Simulation summary

- francium sodium iridium fluoride (Fr₂NaIrF₆) [Fm3̄m]: r²SCAN E_form -2.49 eV per atom
- Y2Ir4GeSi3 [P-4m2]: r²SCAN K_0 190 GPa
- MoPdPt intermetallic [Pnma]: r²SCAN mean Bader effective charge Q_B of Mo 0.99 e, mean Bader effective charge Q_B of Pd -0.30 e, mean Bader effective charge Q_B of Pt -0.69 e
- InSnF4 [P-1]: r²SCAN mean Bader effective charge Q_B of In 0.91 e, mean Bader effective charge Q_B of Sn 2.26 e, mean Bader effective charge Q_B of F -0.79 e
- rhombohedral Sb (0001)/monoclinic AlGa₃N₄ (010) [wurtzite (11-20)] interface: r2SCAN+rVV10 (remark: this method failed a lab check: work of separation) work of separation 0.598 J/m²
- terbium iron carbide (Tb₂FeC₄) [Ibam]: r²SCAN E_form -0.35 eV per atom
- ZrCu₉In₂ intermetallic [R3̄m]: r²SCAN imaginary dielectric function ε_2 (interband only) at 0.5 eV 145, imaginary dielectric function ε_2 (interband only) at 0.75 eV 72, imaginary dielectric function ε_2 (interband only) at 1 eV 59, imaginary dielectric function ε_2 (interband only) at 1.25 eV 38, imaginary dielectric function ε_2 (interband only) at 1.5 eV 29, imaginary dielectric function ε_2 (interband only) at 2 eV 19
- aluminum titanium nitride (AlTi₃N₄) [Pm3̄m]: r2SCAN+rVV10 E_form -1.77 eV per atom